Calculated properties

1. Mn6BGe2 [P31m], neutral Mn-on-Ge antisite, 27-atom cell: DFT-r2SCAN mean radial shift ⟨Δr⟩ of the defect's first neighbours (negative if inward) 0.053 Å, maximum host-atom displacement 0.177 Å
2. V2W3N5 [Cm], neutral V vacancy (site 1 of 2), 30-atom cell: DFT-r2SCAN mean radial shift ⟨Δr⟩ of the defect's first neighbours (negative if inward) 0.076 Å, maximum host-atom displacement 0.098 Å
3. trigonal MgSe2TeZn2 [P3m1], neutral Te(Se) (site 3 of 4), 48-site supercell: DFT-r2SCAN mean radial shift ⟨Δr⟩ of the defect's first neighbours (negative if inward) 0.140 Å, maximum host-atom displacement 0.143 Å
4. tetragonal Ge3NiSr [I4mm], neutral V(Sr), 25-site supercell: DFT-r2SCAN mean radial shift ⟨Δr⟩ of the defect's first neighbours (negative if inward) -0.066 Å, maximum host-atom displacement 0.133 Å
5. cubic InPtZr [F-43m], neutral Pt(In), 24-site supercell: DFT-r2SCAN mean radial shift ⟨Δr⟩ of the defect's first neighbours (negative if inward) 0.040 Å, maximum host-atom displacement 0.065 Å
6. hexagonal B4MoTi [P6/mmm], neutral V(B), 24-site supercell: DFT-r2SCAN mean radial shift ⟨Δr⟩ of the defect's first neighbours (negative if inward) -0.016 Å, maximum host-atom displacement 0.077 Å
7. cubic CdGeLi2 [Fm-3m], neutral V(Cd), 32-site supercell: DFT-r2SCAN mean radial shift ⟨Δr⟩ of the defect's first neighbours (negative if inward) -0.194 Å, maximum host-atom displacement 0.194 Å
8. tetragonal CuInNi2 [I-4m2], neutral V(In), 32-site supercell: DFT-r2SCAN mean radial shift ⟨Δr⟩ of the defect's first neighbours (negative if inward) -0.117 Å, maximum host-atom displacement 0.221 Å
9. rhombohedral LuO6Sc2Y [R3], neutral V(O) (site 2 of 2), 40-site supercell: DFT-r2SCAN mean radial shift ⟨Δr⟩ of the defect's first neighbours (negative if inward) 0.032 Å, maximum host-atom displacement 0.048 Å